Calculated properties

Formula; Space group; Theory; Perceptual lightness L*; CIELAB red-green coordinate a*; Color parameter b*; C*
Rh3SbZn3; R-3m; r2SCAN meta-GGA; 82; -1; 6; 6
AuGe3Y3; C2/m; r2SCAN meta-GGA; 75; -2; 0.00; 2
Bi4Rh6Sr; P-6m2; r2SCAN meta-GGA; 78; -1; 5; 5
MoRuTaTi; P4mm; r2SCAN meta-GGA; 82; 0.00; 4; 4